DFT results

vdW-DF3-opt1 predicts that CH$_2$As$_4$ (No. 6) has a cell volume V (Z = 1) of 119.9 Å³.
GFN1-xTB (tight binding) gives β-Cu2HgI4 (I-42m) a cell volume V of 468.7 Å³, a number of formula units Z of 2 and a volume per atom of 33.48 Å³.
PBEsol gives ordered Mg$_{0.75}$Zn$_{0.25}$Se (No. 187) a cell volume V (8 atoms) of 190.2 Å³.
r²SCAN predicts that Zr$_2$BS (No. 194) has a cell volume V of 132.3 Å³ and a number of atoms in the cell of 8.
HSE06+D3 predicts that N (elemental nitrogen) (No. 71) (remark: doubtful: two programs disagree under rev-vdW-DF2) has a cell volume V of 85.12 Å³, a number of atoms in the cell of 4 and a volume per atom of 21.28 Å³.
SCAN+rVV10 gives Ga$_2$AlSb$_2$P (No. 44) a cell volume V (Z = 2) of 306.0 Å³.
PBEsol gives Na$_2$CuAgCo$_4$O$_8$ (No. 2) (remark: doubtful: it relaxed to a cell whose proportions differ from the given one's by over 8%) a cell volume V (16 atoms) of 151.9 Å³ and a volume per atom of 9.492 Å³.
SevenNet-0 (machine-learned potential) gives trigonal InGaAl4N6 (P3m1) a cell volume V of 140.2 Å³ and a number of formula units Z of 1.
PBEsol predicts that MgPtPdSn (No. 216) has a cell volume V (16 atoms) of 264.4 Å³.
r²SCAN predicts that Pd$_2$AgSn (No. 47) has a cell volume V of 269.8 Å³ and a number of atoms in the cell of 16.
HSE06 gives ordered TlGaS$_{1.5}$Te$_{0.5}$ (No. 6) (remark: doubtful: it relaxed to a cell whose proportions differ from the given one's by over 8%) a cell volume V of 218.9 Å³, a number of atoms in the cell of 8 and a volume per atom of 27.36 Å³.
SevenNet-0 (machine-learned potential) gives SrCaZnS$_3$ (No. 63) a cell volume V of 567.8 Å³, a number of atoms in the cell of 24 and a volume per atom of 23.66 Å³.
PBE+D3(BJ) gives KMgH3 (Pm-3m) a cell volume V of 61.77 Å³, a number of atoms in the cell of 5 and a volume per atom of 12.35 Å³.
LDA predicts that half-Heusler ScPtBi has a cell volume V of 260.0 Å³ and a number of formula units Z of 4.
PBE predicts that L12 NbRh$_3$ has a cell volume V (4 atoms) of 59.18 Å³ and a volume per atom of 14.79 Å³.
r²SCAN+rVV10 gives ordered Ta$_{0.5}$Nb$_{0.5}$S$_2$ (No. 6) a cell volume V (6 atoms) of 118.3 Å³.
PBEsol predicts that MnRhPtAl (No. 216) has a cell volume V (Z = 4) of 220.4 Å³.
r²SCAN predicts that CaCdZn$_6$S$_8$ (No. 111) has a cell volume V of 344.1 Å³ and a number of atoms in the cell of 16.
r²SCAN gives ScCrH4 (P4/mmm) a cell volume V (6 atoms) of 46.68 Å³.
r²SCAN gives rhombohedral lanthanum iron oxide a cell volume V (hexagonal axes) of 365.3 Å³ and a number of atoms in the cell of 30.
r²SCAN+rVV10 predicts that NaAs$_2$S$_3$ (No. 8) has a cell volume V (24 atoms) of 635.3 Å³.
r²SCAN gives CaTiF$_6$ (calcium fluorotitanate) (No. 166) a cell volume V (hexagonal axes, 24 atoms) of 288.4 Å³.
r²SCAN predicts that SrSeF6 (Fm-3m) has a cell volume V (32 atoms) of 659.2 Å³.
PBEsol predicts that MgHfIr$_2$ (No. 225) has a cell volume V of 252.6 Å³ and a number of formula units Z of 4.